Simulation summary

Pb2RuSnO6 (P4/mmm, tetragonal) was studied in PBE (remark: another spin order may be lower), where its total magnetic moment equals 1.32 μB/formula unit.
CoMnF4 (P4/mmm, tetragonal) was studied in r2SCAN+U, where its total magnetic moment equals 2.00 μB/formula unit.
CeOF (P4/nmm, tetragonal) was studied in r²SCAN, where its total magnetic moment equals 1.00 μB/formula unit.
HfTiN (Cmmm, orthorhombic) was studied in PBE, where its total magnetic moment equals 0.00 μB/formula unit.
ε-Co3N was studied in r²SCAN, where its total magnetic moment equals 0.00 μB/formula unit.
Hf2Co7 (C2/m, monoclinic) was studied in r²SCAN (remark: another spin order may be lower), where its total magnetic moment equals 9.96 μB/formula unit.
Within PBEsol, RhCoIr2 (C2/m, monoclinic) (remark: not the ground state) is found to have a total magnetic moment of 1.85 μB/formula unit.
ScNbSi (Pnma, orthorhombic) was studied in PBEsol, where its total magnetic moment equals 0.00 μB/formula unit.
Within r²SCAN, BiRhO3 (Cmcm) is found to have a total magnetic moment of 0.00 μB/formula unit.
LiGaO2 (I-42d) was studied in r²SCAN, where its total magnetic moment equals 0.00 μB/formula unit.
MnCo2CuAl4 (Cmmm, orthorhombic) was studied in r²SCAN, where its total magnetic moment equals 0.75 μB/formula unit.
Within r2SCAN+rVV10, Ti2VO6 (P42/mnm, tetragonal) is found to have a total magnetic moment of 0.00 μB/formula unit.
Within LDA, MnPS3 (C2/m, monoclinic) (remark: not the ground state) is found to have a total magnetic moment of 4.89 μB/formula unit.
Sr2CoReO6 (I4/m, tetragonal) was studied in PBE+U (remark: not the ground state), where its total magnetic moment equals 1.97 μB/formula unit.
Au4Sb4P8BrF47 (P1) was studied in HSE06+D3, where its total magnetic moment equals 0.00 μB/formula unit.
Mg3VN2Se2 (Pc, monoclinic) was studied in r2SCAN+rVV10, where its total magnetic moment equals 0.00 μB/formula unit.